Computed values

Compound  Space group  Method  Remark  Energy barrier for dissociating gaseous N2 on the surface (r²SCAN) [eV]
(112) orthorhombic SrPtIn4 surface  Cmcm  r2SCAN meta-GGA  on (112), next to In and Sr  2.70